Crystal  Symmetry  Theory  Absorption of a small sphere in water (400 to 700 nm) [μm²/μm³]  Absorption of a small sphere in water (700 to 1350 nm) [μm²/μm³]
orthorhombic AgBiSe3  #63  r2SCAN+rVV10  11  4.8
orthorhombic NiIr5Zn6  #65  DFT-r2SCAN  20  6.2
tetragonal Y2Ni3P4  #115  DFT-r2SCAN  15  7.0
tetragonal YAuO  #129  DFT-r2SCAN  19  3.2
tetragonal Bi2Cu2ScO4Se2  #139  r2SCAN+rVV10  4.7  8.9
orthorhombic CuSbTe  #62  r2SCAN+rVV10  11  3.7
orthorhombic TiVCr  #74  DFT-r2SCAN  9.7  3.3
Hf6IrIn2  P-62m  DFT-r2SCAN  15  5.9